First-principles data

| compound | symmetry | theory | remark | result |
|---|---|---|---|---|
| Sr4Al4Si4H3 | P3m1 | r2SCAN | - | unit-cell volume (15 atoms) 304.8 Å³ |
| rhombohedral In2Al3P4As | R3m | MACE-MPA-0 (machine-learned potential) | - | unit cell volume (hexagonal axes) 703.3 Å³; number of formula units Z 3 |
| monoclinic AuCuNi3Sn2 | Cm | PET-OMat-S (machine-learned potential) | - | cell volume V (14 atoms) 226.6 Å³ |
| tetragonal TiWRh2 | P4/mmm | PET-OMat-S (machine-learned potential) | - | unit cell volume (Z = 1) 59.65 Å³; volume per atom 14.91 Å³ |
| triclinic tetralithium pyrophosphate | P-1 | HSE06 | - | unit-cell volume 286.3 Å³; number of atoms in the cell 26 |
| RbAuSe3 | C2/c | r2SCAN+rVV10 | - | cell volume (Z = 4) 592.6 Å³; volume per atom 29.63 Å³ |
| orthorhombic CA2 | Cmcm | r2SCAN | - | unit cell volume (48 atoms) 444.5 Å³; volume per atom 9.260 Å³ |
| orthorhombic ScCoAl | Pnma | r2SCAN | - | volume of the conventional unit cell 185.4 Å³; number of formula units Z 4; volume per atom 15.45 Å³ |
| MgCd4SeS4 | I-4 | HSE06 | - | cell volume (20 atoms) 510.6 Å³ |
| Ta5WCo6 | Immm | r2SCAN+rVV10 | doubtful: a missing or small moment may come from starting with too little spin, or none | unit cell volume 327.7 Å³; number of formula units Z 2 |
| RbKSe5 | Cm | r2SCAN | - | volume of the conventional unit cell 426.9 Å³; number of formula units Z 2; volume per atom 30.49 Å³ |
| tetragonal PdCuIn2 | P4/mmm | LDA | - | volume of the unit cell (4 atoms) 65.20 Å³ |
| rhombohedral NaCdF3 | R3c | B3PW91 | - | cell volume V (hexagonal axes) 445.2 Å³; number of formula units Z 6 |
| tetragonal ThFe2Si2 | I4/mmm | r2SCAN+rVV10 | - | cell volume (Z = 2) 159.4 Å³; volume per atom 15.94 Å³ |
| α-aluminum trifluoride | - | r2SCAN | - | cell volume (hexagonal axes) 258.0 Å³; number of atoms in the cell 24; volume per atom 10.75 Å³ |
| KNaPd2S4 | C2/m | r2SCAN+rVV10 | - | volume of the conventional unit cell 663.0 Å³; number of formula units Z 4 |
| tetragonal Ag2MgGeTe4 | I-42m | r2SCAN+rVV10 | - | unit cell volume (16 atoms) 503.2 Å³ |
| orthorhombic InBN2 | Pmmn | rev-vdW-DF2 | - | unit-cell volume 90.78 Å³; number of atoms in the cell 8 |
| tetragonal Ta4Pt5 | I4/mmm | PBEsol | - | volume of the unit cell (18 atoms) 288.2 Å³ |
| tetragonal La3Ni2N3Sb2 | I4/mmm | r2SCAN | - | volume of the conventional unit cell 366.5 Å³; number of atoms in the cell 20 |
| monoclinic Sb6S3Se2Te4 | Cm | rVV10 | - | conventional cell volume (30 atoms) 906.0 Å³ |
| triclinic LaFeGe | P-1 | r2SCAN | - | volume of the unit cell (Z = 2) 134.0 Å³ |
| rock-salt sodium fluoride | - | PET-OMat-S (machine-learned potential) | - | cell volume 103.5 Å³; number of atoms in the cell 8 |
| rhombohedral MgPb | R-3m | r2SCAN | - | unit cell volume (hexagonal axes, Z = 3) 156.1 Å³; volume per atom 26.01 Å³ |